Simulation summary

| formula | theory | remark | E_F − E_v at the interface [eV] |
|---|---|---|---|
| interface between CrY and a-ZrO₂ | r²SCAN with HSE06 band edges | a learned potential made the glass; doubtful | 4.341 |